Task: estimate the r2SCAN result for Y2Ru3Pt (space group R-3m).
Answer: L* 86, colour parameter a* -2, CIE 1976 b* coordinate 5 and C* 6

Task: estimate the r2SCAN result for HfFe4Sb (space group F-43m).
Answer: L* 81, colour parameter a* -2, CIE 1976 b* coordinate 3 and C* 4

Task: estimate the r2SCAN result for Ca2AgIn5 (space group Cmcm).
Answer: L* 84, colour parameter a* 1, CIE 1976 b* coordinate -2 and C* 2

Task: estimate the r2SCAN result for Sc5VRu6 (space group Cmmm).
Answer: L* 78, colour parameter a* -2, CIE 1976 b* coordinate 2 and C* 3

Q: What does r2SCAN give for CaIn2Ga2 (space group I4/mmm)?
A: The L* is 85, the colour parameter a* is -2, the CIE 1976 b* coordinate is 1 and the C* is 3.

Task: estimate the r2SCAN result for CePtSn (space group Pnma).
Answer: L* 74 and colour parameter a* -1

Task: estimate the r2SCAN result for Ni6Sn2B (space group Fm-3m).
Answer: L* 75, colour parameter a* 0.00, CIE 1976 b* coordinate 11 and C* 11

Q: What does r2SCAN give for Ti5Si2As (space group I4/mcm)?
A: The L* is 75, the colour parameter a* is -2, the CIE 1976 b* coordinate is 4 and the C* is 4.

Q: What does r²SCAN+rVV10 give for Ga2GeSb (space group I-42d)?
A: The L* is 56, the colour parameter a* is -5, the CIE 1976 b* coordinate is -9 and the C* is 10.

Task: estimate the r2SCAN result for Mg8RhPd2 (space group C2/m).
Answer: L* 84, colour parameter a* 5, CIE 1976 b* coordinate 1 and C* 5

Q: What does r2SCAN give for V3Ru4Ge (space group Pmmm)?
A: The L* is 81, the colour parameter a* is 1, the CIE 1976 b* coordinate is -1 and the C* is 1.

Task: estimate the r2SCAN result for HfGeAs (space group P4/nmm).
Answer: L* 74, colour parameter a* -3, CIE 1976 b* coordinate -1 and C* 3

Task: estimate the r2SCAN result for La3PdZn (space group C2/m).
Answer: L* 84, colour parameter a* -3, CIE 1976 b* coordinate 5 and C* 6

Q: What does r2SCAN give for La2FeN2 (space group I4/mmm)?
A: The L* is 60, the colour parameter a* is -2, the CIE 1976 b* coordinate is -4 and the C* is 4.

Q: What does r²SCAN+rVV10 give for La6CTe5 (space group C2/m)?
A: The L* is 53, the colour parameter a* is 3, the CIE 1976 b* coordinate is -9 and the C* is 10.

Q: What does r2SCAN give for Ag3GaAl3 (space group P63/m)?
A: The L* is 91, the colour parameter a* is 0.00, the CIE 1976 b* coordinate is 1 and the C* is 1.

Task: estimate the r2SCAN result for YScRu (space group P-62m).
Answer: L* 80, colour parameter a* -1, CIE 1976 b* coordinate -1 and C* 1

Q: What does r2SCAN give for NiGa4 (space group Im-3m)?
A: The L* is 89, the colour parameter a* is -6, the CIE 1976 b* coordinate is 13 and the C* is 14.

Q: What does r2SCAN give for PtAuGe3 (space group C2/m)?
A: The L* is 82, the colour parameter a* is 0.00, the CIE 1976 b* coordinate is 1 and the C* is 1.

Task: estimate the r2SCAN result for Cu2AuSnSe4 (space group I-42m).
Answer: L* 54, colour parameter a* 4, CIE 1976 b* coordinate -4 and C* 6

Task: estimate the r2SCAN result for MoNiIr (space group Imm2).
Answer: L* 83, colour parameter a* 1, CIE 1976 b* coordinate 0.00 and C* 1

Task: estimate the r2SCAN result for Ni3In4 (space group C2/m).
Answer: L* 76, colour parameter a* 6, CIE 1976 b* coordinate 0.00 and C* 6

Q: What does r2SCAN give for LiSrSnN (space group I4mm)?
A: The L* is 62, the colour parameter a* is 10, the CIE 1976 b* coordinate is -8 and the C* is 13.

Task: estimate the r2SCAN result for Sr2In3Ge (space group Pmm2).
Answer: L* 76, colour parameter a* -3, CIE 1976 b* coordinate 4 and C* 5

Task: estimate the r2SCAN result for W2RhPt2 (space group C2/m).
Answer: L* 82, colour parameter a* 0.00, CIE 1976 b* coordinate 1 and C* 1

Task: estimate the r2SCAN result for Nb3CoAl3Si2 (space group P-62m).
Answer: L* 80, colour parameter a* 2, CIE 1976 b* coordinate 11 and C* 11

Q: What does r2SCAN give for Ba4CuSb3O12 (space group Im-3m)?
A: The L* is 42, the colour parameter a* is -2, the CIE 1976 b* coordinate is -7 and the C* is 7.

Q: What does r2SCAN give for Ta5Nb4Pt (space group P4/mmm)?
A: The L* is 80, the colour parameter a* is 3, the CIE 1976 b* coordinate is 7 and the C* is 8.

Task: estimate the r2SCAN result for La2Pt3Zn4Ga (space group P-4m2).
Answer: L* 78, colour parameter a* 4, CIE 1976 b* coordinate 8 and C* 9

Q: What does r2SCAN give for La2NiPtSi4 (space group Amm2)?
A: The L* is 77, the colour parameter a* is -1, the CIE 1976 b* coordinate is 5 and the C* is 5.

Q: What does r2SCAN give for Ca2Pd4AgSb3 (space group P-4m2)?
A: The L* is 75, the colour parameter a* is 2, the CIE 1976 b* coordinate is 11 and the C* is 11.

Q: What does r2SCAN give for HfZrBiP (space group P-3m1)?
A: The L* is 74, the colour parameter a* is -1, the CIE 1976 b* coordinate is 3 and the C* is 3.